{"compound": "P63/mmc Ti2GaC(0001) on Pm-3m ScPt(111)", "method": "r²SCAN+rVV10", "work per unit area to separate the interface into two free surfaces [J m-2]": 3.67, "shortest interatomic distance across the interface [Å]": 2.52, "interfacial contact potential [eV]": 0.474}
{"compound": "P-3m1 Nd2O2S(0001) on R-3c Al2O3(0001)", "method": "r²SCAN+rVV10", "work per unit area to separate the interface into two free surfaces [J m-2]": 1.85, "shortest interatomic distance across the interface [Å]": 1.78, "interface dipole [eV]": -0.60}
{"compound": "Ta3B2 (111)/CsCl (110)", "method": "r²SCAN+rVV10", "remark": "this method failed a lab check: work of separation", "work per unit area to separate the interface into two free surfaces [J m-2]": 0.84}
{"compound": "V (110)/tetragonal HfO2 (100)", "method": "r²SCAN+rVV10", "remark": "this method failed a lab check: work of separation", "work per unit area to separate the interface into two free surfaces [J m-2]": 2.22}
{"compound": "Nb2AlC (0001)/As2Te3 (100)", "method": "r²SCAN+rVV10", "remark": "this method failed a lab check: work of separation", "work per unit area to separate the interface into two free surfaces [J m-2]": 3.16}
{"compound": "Cu3Sn (100)/ScAlN2 (010) [wurtzite (10-10)]", "method": "r²SCAN+rVV10", "remark": "this method failed a lab check: work of separation", "work per unit area to separate the interface into two free surfaces [J m-2]": 1.79}
{"compound": "AgAlS2 (101)/Zn2SnO4 (010) [spinel (110)]", "method": "r²SCAN+rVV10", "work per unit area to separate the interface into two free surfaces [J m-2]": 1.32, "shortest interatomic distance across the interface [Å]": 1.72, "interface dipole [eV]": 0.888}
{"compound": "Fm-3m NaBr(110) on I-42d CuInSe2(110)", "method": "r²SCAN+rVV10", "work per unit area to separate the interface into two free surfaces [J m-2]": 0.579, "shortest interatomic distance across the interface [Å]": 2.74, "interface dipole [eV]": -1.07}
{"compound": "Pt3Te4 (0001)/Ni3Ge (110)", "method": "r²SCAN+rVV10", "work per unit area to separate the interface into two free surfaces [J m-2]": 2.32, "shortest interatomic distance across the interface [Å]": 2.46, "interfacial contact potential [eV]": 0.391}
{"compound": "Pb(001) on NbC(001) (rock salt structure)", "method": "r²SCAN+rVV10", "reversible work per unit area to separate the interface into two free surfaces [J m-2]": 0.94, "min(W_sep, 2γ_metal) [J m-2]": 0.93, "contact angle θ [°]": 0, "interfacial spacing d [Å]": 2.77}
{"compound": "Pm-3m SrHg(110) on R-3c LaCuO3(10-14)", "method": "r²SCAN+rVV10", "work per unit area to separate the interface into two free surfaces [J m-2]": 3.47, "shortest interatomic distance across the interface [Å]": 2.35, "interfacial contact potential [eV]": -3.01}
{"compound": "RuAl (110)/YNi2 (110)", "method": "r²SCAN+rVV10", "work per unit area to separate the interface into two free surfaces [J m-2]": 3.96, "shortest interatomic distance across the interface [Å]": 2.27, "interfacial contact potential [eV]": 0.80}
{"compound": "P63/mmc Ru(10-10) on Pm-3m SrTiO3(100)", "method": "r²SCAN+rVV10", "remark": "this method failed a lab check: work of separation", "work per unit area to separate the interface into two free surfaces [J m-2]": 2.33}
{"compound": "GdNbO4 (010)/GeSe (001)", "method": "r²SCAN+rVV10", "work per unit area to separate the interface into two free surfaces [J m-2]": 0.386, "shortest interatomic distance across the interface [Å]": 2.67, "interface dipole [eV]": 0.249}
{"compound": "NdTe (100)/AgAlTe2 (110)", "method": "r²SCAN+rVV10", "remark": "this method failed a lab check: work of separation", "work per unit area to separate the interface into two free surfaces [J m-2]": 0.74}
{"compound": "CoAl2O4 (100)/Ge (100)", "method": "r²SCAN+rVV10", "work per unit area to separate the interface into two free surfaces [J m-2]": 1.65, "shortest interatomic distance across the interface [Å]": 1.85, "interface dipole [eV]": 1.31}
{"compound": "Ru4Si3 (001)/Th2N2Te (102)", "method": "r²SCAN+rVV10", "remark": "this method failed a lab check: work of separation", "work per unit area to separate the interface into two free surfaces [J m-2]": 1.79}
{"compound": "bcc W (110)/Y3Ge4 (001)", "method": "r²SCAN+rVV10", "work per unit area to separate the interface into two free surfaces [J m-2]": 3.36, "shortest interatomic distance across the interface [Å]": 2.48, "interfacial contact potential [eV]": 0.518}
{"compound": "Ag (110)/cubic GaN (110), fit 2", "method": "r²SCAN+rVV10", "remark": "this method failed a lab check: work of separation", "work per unit area to separate the interface into two free surfaces [J m-2]": 1.26}
{"compound": "P42/mnm MgF2(100) on F-43m GaP(110)", "method": "r²SCAN+rVV10", "work per unit area to separate the interface into two free surfaces [J m-2]": 0.496, "shortest interatomic distance across the interface [Å]": 1.95, "interface dipole [eV]": -0.535}
{"compound": "tetragonal MoO2 (101)/As (0001)", "method": "r²SCAN+rVV10", "work per unit area to separate the interface into two free surfaces [J m-2]": 0.866, "shortest interatomic distance across the interface [Å]": 2.60}
{"compound": "HfS3 (001)/CaMgC2O6 (21-34)", "method": "r²SCAN+rVV10", "work per unit area to separate the interface into two free surfaces [J m-2]": 0.26, "shortest interatomic distance across the interface [Å]": 2.90, "interface dipole [eV]": -0.26}
{"compound": "Cmcm BaCu4S3(010) on I-42d CuGaS2(110)", "method": "r²SCAN+rVV10", "work per unit area to separate the interface into two free surfaces [J m-2]": 0.615, "shortest interatomic distance across the interface [Å]": 2.43, "interface dipole [eV]": -2.35}
{"compound": "Ru (10-10)/SnF4 (001)", "method": "r²SCAN+rVV10", "remark": "this method failed a lab check: work of separation", "work per unit area to separate the interface into two free surfaces [J m-2]": 0.781}